{"formula": "LiCu7O4", "sg": "C2/m", "xc": "PBEsol", "unit cell volume [Å³]": 300.6, "number of atoms in the cell": 24, "volume per atom [Å³]": 12.53}
{"formula": "Ni2Ge", "sg": "C2/c", "xc": "r2SCAN", "volume of the conventional unit cell [Å³]": 289.0, "number of formula units Z": 8, "volume per atom [Å³]": 12.04}
{"formula": "Ti2SiC", "sg": "P4/mmm", "xc": "PBEsol", "unit cell volume [Å³]": 51.74, "number of formula units Z": 1}
{"formula": "kagome-staircase Ni3V2O8", "xc": "optB86b-vdW", "cell volume [Å³]": 546.0, "number of formula units Z": 4}
{"formula": "Na2Li2SrP2", "sg": "R-3m", "xc": "PBEsol", "unit cell volume (hexagonal axes) [Å³]": 430.3, "number of formula units Z": 3}
{"formula": "CSi11", "sg": "Pmm2", "xc": "PBEsol", "unit cell volume (12 atoms) [Å³]": 217.5}
{"formula": "IrPd2Zn5", "sg": "I4/mmm", "xc": "r2SCAN+D3(BJ)", "unit cell volume (16 atoms) [Å³]": 217.0, "volume per atom [Å³]": 13.56}
{"formula": "WMo", "sg": "R-3m", "xc": "PBE", "unit cell volume (hexagonal axes) [Å³]": 98.61, "number of atoms in the cell": 6, "volume per atom [Å³]": 16.44}
{"formula": "Sr2PbGeO4", "sg": "Pmm2", "xc": "MACE-MPA-0 (machine-learned potential)", "remark": "doubtful: it relaxed to a cell whose proportions differ from the given one's by over 8%", "volume of the conventional unit cell [Å³]": 177.3, "number of atoms in the cell": 8}
{"formula": "GeSiO4", "sg": "C222_1", "xc": "PBE", "volume of the conventional unit cell (48 atoms) [Å³]": 768.5}
{"formula": "alpha-GeTe", "sg": "R3m", "xc": "r2SCAN+rVV10", "volume of the unit cell (hexagonal axes) [Å³]": 163.5, "number of formula units Z": 3, "volume per atom [Å³]": 27.25}
{"formula": "PbGeTeO6", "sg": "P312", "xc": "MS2", "cell volume (Z = 1) [Å³]": 123.0, "volume per atom [Å³]": 13.66}
{"formula": "Mg4AlInB12", "sg": "Immm", "xc": "PBEsol", "unit-cell volume [Å³]": 343.7, "number of formula units Z": 2}
{"formula": "Pt2Al3", "sg": "P-3m1", "xc": "PBE", "cell volume [Å³]": 81.45, "number of formula units Z": 1, "volume per atom [Å³]": 16.29}
{"formula": "BaCu2V2O8", "sg": "I-42d", "xc": "r2SCAN+U", "cell volume (104 atoms) [Å³]": 1334, "volume per atom [Å³]": 12.83}
{"formula": "LiBiSb2", "sg": "P-3m1", "xc": "PBEsol", "unit cell volume (4 atoms) [Å³]": 104.2}